{"compound": "tetragonal HfMgN2", "space_group": "I4_1/amd", "method": "Boltzmann equation in r2SCAN", "ratio of maximum to minimum directional lattice thermal conductivity at 300 K from the Boltzmann transport equation with the r2SCAN functional": 1.15, "smallest eigenvalue of the κL tensor at 300 K (r2SCAN-BTE) [W/(m·K)]": 13.86, "mean relative phonon linewidth at 300 K (BTE, r2SCAN) [%]": 1.65, "directionally averaged lattice thermal conductivity κL at 300 K from the r2SCAN phonon BTE [W/(m·K)]": 15.27}
{"compound": "HfMoSb4", "space_group": "Cm", "method": "Boltzmann equation in r2SCAN", "remark": "without scattering by electrons", "ratio of maximum to minimum directional lattice thermal conductivity at 300 K from the Boltzmann transport equation with the r2SCAN functional": 1.15, "smallest eigenvalue of the κL tensor at 300 K (r2SCAN-BTE) [W/(m·K)]": 6.84, "directionally averaged lattice thermal conductivity κL at 300 K from the r2SCAN phonon BTE [W/(m·K)]": 7.40, "direction-averaged κL (r2SCAN, 300 K, 20 nm grains) [W/(m·K)]": 2.6}
{"compound": "cubic ZnMg3S4", "space_group": "P-43m", "method": "Boltzmann equation in r2SCAN+rVV10", "ratio of maximum to minimum directional lattice thermal conductivity at 300 K from the Boltzmann transport equation with the r2SCAN functional": 1.00, "smallest eigenvalue of the κL tensor at 300 K (r2SCAN-BTE) [W/(m·K)]": 17.44, "average frequency-normalised phonon broadening at 300 K from r2SCAN including dispersion interactions [%]": 0.8, "directionally averaged lattice thermal conductivity κL at 300 K from the r2SCAN phonon BTE [W/(m·K)]": 17.44}
{"compound": "rhombohedral InZnSbSe", "space_group": "R3m", "method": "Boltzmann equation in r2SCAN+rVV10", "remark": "without scattering by electrons", "ratio of maximum to minimum directional lattice thermal conductivity at 300 K from the Boltzmann transport equation with the r2SCAN functional": 1.00, "smallest eigenvalue of the κL tensor at 300 K (r2SCAN-BTE) [W/(m·K)]": 3.77, "directionally averaged lattice thermal conductivity κL at 300 K from the r2SCAN phonon BTE [W/(m·K)]": 3.78}
{"compound": "orthorhombic MnCs2Te2", "space_group": "Ibam", "method": "Boltzmann equation in r2SCAN", "remark": "without scattering by spins", "ratio of maximum to minimum directional lattice thermal conductivity at 300 K from the Boltzmann transport equation with the r2SCAN functional": 2.55, "smallest eigenvalue of the κL tensor at 300 K (r2SCAN-BTE) [W/(m·K)]": 0.40, "average κL (r2SCAN, 300 K) [W/(m·K)]": 0.636}